Computed values

compound & symmetry & theory & result \\
\hline
titanium tungsten nitride (TiWN) & P3m1, #156 & PET-MAD-S 1.6 (machine-learned potential) & unit cell volume 36.02 Å³; number of formula units Z 1 \\
BaSe$_3$S$_4$ & P3, #143 & r2SCAN+rVV10 & unit cell volume 664.6 Å³; number of atoms in the cell 24 \\